First-principles data

When the (0001) surface of YbBe2P2 (P-3m1) is calculated with r²SCAN+rVV10, the work function is 4.23 eV.